r²SCAN predicts that zinc-blende mercuric sulfide has a highest phonon frequency at q = 0 for the cell used in the calculation of 269.4 cm⁻¹.
GGA-PBEsol predicts that Ba2Sr3CaO6 (C2/m) has a highest phonon frequency at q = 0 for the cell used in the calculation of 397.1 cm⁻¹.
r²SCAN gives Al2Ba2Ga2SSe7 (Cm) a highest phonon frequency at q = 0 for the cell used in the calculation of 434.8 cm⁻¹ and a ΔH_mix relative to BaGaAlS4 (P4/nbm) and BaGaAlSe4 (P4/nbm) of 2.309 meV per atom.
PET-MAD-S 1.6 (machine-learned potential) gives AlGaNb2Zr2 (P4mm) (superlattice with 1/1 periodicity) a highest phonon frequency at q = 0 for the cell used in the calculation of 310.6 cm⁻¹.